Simulation summary

* Cu2SSeTeZr (C2/m), temperature: 300 K: DFT-r2SCAN lattice thermal conductivity within one 100 nm grain (a) 1.1 W/(m K), lattice thermal conductivity within one 100 nm grain (b) 2.5 W/(m K), lattice thermal conductivity within one 100 nm grain (c) 0.66 W/(m K)